Calculations on BiSbTe in Pnma, No. 62 with PET-MAD-S 1.6 (machine-learned potential) yield a lowest q = 0 optical phonon frequency ν_opt (minus sign if imaginary) of 23.53 cm^-1. With r2SCAN, we obtain for Y6P2SeS3 in C2/m, No. 12 a visible light transmittance of a 10 nm film of 87 %, a width of the energy range where the principal components of Re ε differ in sign of 0.00 eV and a mean imaginary dielectric constant ε₂ due to interband transitions at wavelengths of 800 to 2500 nm of 15. Calculations on C10H24N2O2 in P21 with r2SCAN+rVV10 yield a conduction-band effective mass along a of 1.4 m_e, an electron effective mass along the b axis of 1.8 m_e and an electron effective mass perpendicular to the ab plane of 15 m_e. With GW (G₀W₀@r2SCAN), we obtain for InCd2CuS4 in I-42m, No. 121 a QP renormalization factor Z_VBM of 0.69 and a spectral weight of the quasiparticle peak at the CBM of 0.79.